We ran a thermal average over PBEsol's bands (fitted to HSE06's, with spin-orbit coupling) on MgCd₂S₃ (Cmc2₁, No. 36) and found that its valence-band conductivity effective mass based on HSE06 bands is 1.603 m₀.
When Mo₂OsAs₇ (I4/mmm, No. 139) is calculated with r2SCAN+rVV10, the formation energy from the elements is -0.21 eV atom⁻¹.
We ran r2SCAN on HfSi₂O₆ (C2/c, No. 15) and found that its D_calc is 4.82 g/cm³, its formation energy ΔEcp relative to the most competing phases is 50 meV per atom and its energy of cohesion is 6.90 eV atom⁻¹.
When Pt(111) on CaO(001) (rock salt structure) is calculated with r2SCAN+rVV10 with HSE06 band edges, the Schottky barrier Φn is 3.35 eV.
We ran r2SCAN+rVV10 on ScGeSbTe₄ (R3m, No. 160) (biaxially strained by +1.5% in the (0001) plane) and found that its wavenumber of the lowest-lying optical phonon at the Brillouin zone centre (negative if imaginary) is 33.30 1/cm.
When α-MnTe is calculated with r2SCAN, the average Bader volume of Mn is 13.7 Å^3 and the average Bader volume of Te is 35.3 Å^3.
When NbFeBC (P4/nmm, No. 129) is calculated with MS2, the mean density of states in a window of roughly ±0.2 eV centred on EF is 0.263 states/eV per atom, the degree of spin polarisation around EF is 17.41 % and the maximum atom-resolved spin moment is 1.754 μB.
We ran r2SCAN+rVV10 with HSE06 band edges on the CdSnP₂(110)/InGaP₂(100) [zincblende (110)] heterojunction (remark: not checked against measurements) and found that its valence band step from the substrate to the film is 0.03 eV and its conduction band step from the substrate to the film is -0.55 eV.
When InNb₃O₉ (P2₁, No. 4) is calculated with r2SCAN+rVV10, the maximum acousto-optic figure of merit M2 for longitudinal waves is 26.51 10⁻¹⁵ s³/kg, the Brillouin figure (n⁷p²/ρv)_max is 963.2 10⁻⁹ m² s/kg, the dn_avg/dP is 4.53 10⁻³ per GPa and the maximum stress-optic constant C is 18.5 per TPa.
When ErTc₂ (P6₃/mmc, No. 194) is calculated with r2SCAN, the formation energy from the elements is -0.26 eV atom⁻¹.
When pyrite-type MgTe₂ (Pa3̄, No. 205) (evaluated at temperature T = 600 K) is calculated with r2SCAN+rVV10, the third-order anharmonic force in classically sampled thermal configurations as a percent of the harmonic force is 29, the percentage contribution of four-phonon processes to the scattering of heat-carrying phonons is 31 and the percentage of lattice thermal conductivity from wave-like tunnelling is 7.
We ran PET-OMat-S (machine-learned potential) on Hf2Ir2Co2InSi (P-4m2) (remark: without LO-TO splitting) and found that its highest optical phonon frequency at Γ is 248 1/cm.
When PbCu₆O₈ (Fm3̄m, No. 225) (temperature: 300, grain: 50) is calculated with Boltzmann equation in PET-OMat, on a structure that the potential relaxed and DFT didn't, the relative coherence contribution to the lattice thermal conductivity at room temperature (BTE, machine-learned potential) is 2.63 %, the proportion of heat-carrying phonon scattering due to 4-phonon interactions at room temperature (Peierls-Boltzmann equation, machine-learning force field) is 3.9 %, the phonon MFP at 50% of cumulative κL at room temperature from the Boltzmann transport equation with an MLIP is 75.1 nm, the aa component of the lattice thermal conductivity tensor at room temperature (phonon Boltzmann equation, ML interatomic potential) is 10.82 W/m-K, the bb component of the lattice thermal conductivity tensor at room temperature (BTE with MLIP force constants) is 10.82 W/m-K and the lattice thermal conductivity κL in the c direction at room temperature from the phonon BTE with a machine learning interatomic potential is 10.82 W/m-K.
When the Ba₂PbO₄(110)/KHgF₃(100) heterojunction, fit 4 is calculated with r2SCAN+rVV10 with HSE06 band edges, the valence band step from the substrate to the film is 0.765 eV and the conduction band step from the substrate to the film is 1.01 eV.
We ran r2SCAN on Sc₄Ru₂Zn (R3̄m, No. 166) and found that its Sc–Ru nearest-neighbor distance is 2.70 Å and its Sc–Zn nearest-neighbor distance is 2.83 Å.
We ran r2SCAN+rVV10 on MgAu(110) deposited on HfSiS(001) and found that its ideal work of separation (W_sep) is 0.703 J/m^2, its closest atomic contact across the interface is 2.53 Å and its contact potential is -0.526 eV.
We ran r2SCAN on FeZrTe (F-43m) (remark: signs depend on the cell's orientation) and found that its piezo coefficient d14 is 8.4 pC/N.
When a neutral Pb-on-S antisite in Cs2Pb2STe2 (C2/m) (28-atom cell) is calculated with PBE0, the calculated largest gap near EF is 1.335 eV, the calculated gap between the highest occupied and lowest unoccupied levels is 1.335 eV, the M_tot per cell is 2 μB and the maximum atom-resolved spin moment is 0.715 μB.
When In5P4Sb (I-4m2) is calculated with PET-OMat-S (machine-learned potential), the formation energy from the elements is -0.18 eV atom⁻¹.
We ran r2SCAN on ordered NbAs₀.₁₂₅P₀.₈₇₅ (Cmm2, No. 35) (biaxially strained by -0.8% in the (010) plane) and found that its mean density of states in a window of roughly ±0.4 eV centred on EF is 0.220 states/eV per atom, its energy relative to the unstrained structure is 2.102 meV per atom and its avg. in-plane stress (+ = tension) is -2.628 GPa.
When La₄AuSe₂S (P2/m, No. 10) is calculated with r2SCAN+rVV10, the Se 4p orbital occupancy per atom is 4.4, the centroid of the occupied Se 4p PDOS (EF = 0) is -4.12 eV, the S 3p orbital occupancy per atom is 4.5 and the centroid of the occupied S 3p PDOS (EF = 0) is -4.35 eV.
When CeNi₄B (P6/mmm, No. 191) is calculated with r2SCAN, the Ce 5d orbital occupancy per atom is 2.7, the centroid of the occupied Ce 5d PDOS (EF = 0) is -3.21 eV, the Ce 4f orbital occupancy per atom is 1.1, the centroid of the occupied Ce 4f PDOS (EF = 0) is -1.21 eV, the Ni 3d orbital occupancy per atom is 8.8 and the centroid of the occupied Ni 3d PDOS (EF = 0) is -2.33 eV.
When AgPa₃N₄Se₂ (R3m, No. 160) is calculated with r2SCAN, the shear modulus μ is 20 GPa and the Young modulus is 57 GPa.
We ran r2SCAN on a substitutionally disordered alloy of (TiₓZr₁₋ₓ)₂InN (x = 0.75) (P6₃/mmc, No. 194) and found that its formation energy from the elements is -1.19 eV atom⁻¹.